DFT results

[r2SCAN] RuS2 in Pnnm, No. 58, at 300 K: frequency at 50% cumulative lattice thermal conductivity = 118 cm⁻¹, frequency at 90% cumulative lattice thermal conductivity = 236 cm⁻¹
[HSE06+SOC] CsSr2Nb3O10 in P4/mmm, No. 123, conduction-band electrons: thermoelectric power (TEP) at 300 K with doping of 1e+18 per cubic centimetre = -430 μV K⁻¹, thermoelectric power (TEP) at 300 K with doping of 1e+19 per cubic centimetre = -232 μV K⁻¹, thermoelectric power (TEP) at 300 K with doping of 1e+20 per cubic centimetre = -56 μV K⁻¹
[r2SCAN+SOC] Sr2MgBiP in Cmc21, electrons (remark: The undoped crystal's own electrons and holes change the coefficient by 10 μV/K or more up to 10¹⁸ per cm³ at 900 K, and the second set's often at heavier doping and lower temperature too. Those values hang on the gap, and on giving electrons and holes the same relaxation time. r2SCAN usually makes a gap too narrow. HSE06 gives these bands a gap of 0.95 eV): maximum power factor per unit relaxation time (PF/τ) for Seebeck magnitudes ≥ 100 μV/K at 300 K = 3.6 ×10¹⁰ W/(m K² s), maximum power factor per unit relaxation time (PF/τ) for Seebeck magnitudes ≥ 100 μV/K at 600 K = 10 ×10¹⁰ W/(m K² s), maximum power factor per unit relaxation time (PF/τ) for Seebeck magnitudes ≥ 100 μV/K at 900 K = 22 ×10¹⁰ W/(m K² s)
[r2SCAN] Li2RuO4 in P4_122, No. 91, 99Ru Mössbauer effect: δIS (Ru, rel. to Ru metal) = 0.34 mm/s, signed quadrupole coupling constant (QCC) of Ru = -0.70 mm/s, main component Vzz of the EFG tensor at Ru = -9.06 ×10²¹ V/m², EFG asymmetry parameter η at the Ru site = 0.46
[r2SCAN] AgPdPt2O6 in Cmmm, No. 65 (remark: metallic, and in good metals electrons carry most of the heat): bulk modulus divided by modulus of rigidity = 3.45, longitudinal sound velocity = 5.36 km s⁻¹, speed of sound (transverse waves) = 2.45 km s⁻¹, mean sound velocity vm = 2.76 km s⁻¹, Debye characteristic temperature = 363 K, lower limit of lattice thermal conductivity = 1.1 W/m·K
[r2SCAN] La2Ir in Pnma, No. 62: calculated energy gap including spin-orbit interaction = 0.00 eV
[r2SCAN] AgTi4SnC2 in P-6m2, No. 187: DOS near EF (about ±0.2 eV) = 0.577 states/eV per atom
[r2SCAN+rVV10] Pt2SnBi2 in P2_1/m, No. 11: orbital-resolved DOS at EF for Pt 5d (eV⁻¹ per Pt atom) = 0.20, orbital-resolved DOS at EF for Sn 5s (eV⁻¹ per Sn atom) = 0.080, orbital-resolved DOS at EF for Sn 5p (eV⁻¹ per Sn atom) = 0.37, orbital-resolved DOS at EF for Bi 6s (eV⁻¹ per Bi atom) = 0.030, orbital-resolved DOS at EF for Bi 6p (eV⁻¹ per Bi atom) = 0.42
[r2SCAN] Bi2O2Te in I4/mmm: C11 = 154 GPa, C12 = 67.4 GPa, C13 = 45.6 GPa, C33 = 109 GPa, C44 = 23.0 GPa, C66 = 56.9 GPa
[r2SCAN+rVV10] P63/mmc Co(0001) on Fm-3m Li2O(111) (remark: this method failed a lab check: work of separation): work of separation (WoS) = 0.631 J/m^2
[r2SCAN+rVV10] Mo(110) on Ga-terminated Ti2GaC(0001): interfacial cleavage energy = 4.09 J/m^2, work of adhesion Wad (at most 2γ_metal) = 4.09 J/m^2, Young's contact angle = 78 deg, metal–substrate distance = 2.20 Å
[r2SCAN+rVV10] BaSnAsO in P63mc: average partial charge on barium by Bader partitioning = 1.49 e, average partial charge on tin by Bader partitioning = 0.89 e, average partial charge on arsenic by Bader partitioning = -1.02 e, average partial charge on oxygen by Bader partitioning = -1.36 e